Simulation summary

Compound; Symmetry; Functional; 300 K nanowire resistivity for a square cross section 8 nm on a side [micro-ohm cm]
Sc3Pt2In3; P-62m; GGA-PBEsol; 17.9